Calculated properties

a (010)-oriented K2S3 surface (space group Cmc2_1, orthorhombic) (outermost layer K, subsurface K and 2 S, from the bulk band edges) was studied in r2SCAN+rVV10, where its E_vac − E_VBM equals 3.2 eV.
Within DFT-HSE06, a (103)-oriented AgCuHgGeS4 surface (space group I-4, tetragonal) (outermost layer S, subsurface Ge, from the bulk band edges) is found to have an E_vac − E_VBM of 6.0 eV.
a (01-11)-oriented Ba10(PO4)6S surface (space group P-3, trigonal) (outermost layer O, subsurface Ba, O, O, PO, Ba, O, Ba, O, P and BaO3, from the bulk band edges) was studied in DFT-HSE06, where its E_vac − E_VBM equals 4.6 eV.
a (102)-oriented AgHg2BSe4 surface (space group I-4, tetragonal) (outermost layer Se, subsurface AgHg2BSe2, from the bulk band edges) was studied in DFT-HSE06, where its E_vac − E_VBM equals 5.7 eV.
A (10-1)-oriented surface of Zn2(BO3)(OH) (space group P2_1, monoclinic) (outermost layer OH, subsurface Zn, from the bulk band edges) was studied in DFT-r2SCAN, where its E_vac − E_VBM equals 5.6 eV.
a (100)-oriented SrMg2O3 surface (space group Immm, orthorhombic) (d_slab = 8.3 Å) was studied in HISS+SOC, where its E_vac − E_VBM equals 5.6 eV.
Within AM05, the (010) surface of SnGeSeTe (space group R3m) (4.2 Å film) is found to have an E_vac − E_VBM of 4.6 eV.
Within r2SCAN+U, a (110)-oriented V2O3 surface (space group Iba2, orthorhombic) (outermost layer O, subsurface VO, from the bulk band edges) is found to have an E_vac − E_VBM of 4.3 eV.
Within DFT-HSE06, the (100) surface of PrY3S6 (space group P21/m) (ending in S over Y, from the bulk band edges) (remark: 4f levels left out) is found to have an E_vac − E_VBM of 5.7 eV.
The (001) surface of PrHo3S6 (space group P21/m) (ending in S over HoS, from the bulk band edges) was studied in DFT-r2SCAN (remark: 4f levels left out), where its E_vac − E_VBM equals 5.3 eV.
Within DFT-HSE06, a (100)-oriented Pb4ZrTi3O12 surface (space group I4mm, tetragonal) (outermost layer Pb4O4, subsurface ZrTi3O8, from the bulk band edges) is found to have an E_vac − E_VBM of 5.2 eV.
a (110)-oriented xenotime-type ScAsO4 surface (d_slab = 4.8 Å) was studied in DFT-r2SCAN, where its E_vac − E_VBM equals 8.2 eV.
Within DFT-PBEsol, a (110)-oriented NdN surface (space group Fm-3m, cubic) (d_slab = 3.5 Å) is found to have an E_vac − E_VBM of 1.6 eV.
a (001)-oriented Sr3NiScO6 surface (space group C2/c, monoclinic) (outermost layer half a layer of Ni, subsurface O, from the bulk band edges) was studied in r2SCAN+U, where its E_vac − E_VBM equals 4.8 eV.
Within DFT-HSE06, a (101)-oriented In2SnTe surface (space group I-42d, tetragonal) (outermost layer half a layer of In, subsurface Te, from the bulk band edges) is found to have an E_vac − E_VBM of 4.9 eV.
The (010) surface of MgHgS2 (space group Cm) (ending in MgHgS2 over MgHgS2, from the bulk band edges) was studied in DFT-HSE06, where its E_vac − E_VBM equals 6.4 eV.